Computed values

orthorhombic MnNa<sub>2</sub>Cl<sub>4</sub> (Cmmm, orthorhombic) by r2SCAN+U+rVV10 => total spin moment 0.00 μB/formula unit
monoclinic GaTlCs<sub>2</sub>Te<sub>4</sub> (C2, monoclinic) by r2SCAN meta-GGA => total spin moment 0.00 μB/formula unit